Computed values

Q: What does r2SCAN+U+rVV10 give for Mo(SO4)2 in #2?
A: The Mo atomic magnetic moment μ(Mo) is 1.18 Bohr magnetons.

Task: estimate the r2SCAN result for La2Mg3Ag2 in #12.
Answer: La atomic magnetic moment μ(La) 0.05 Bohr magnetons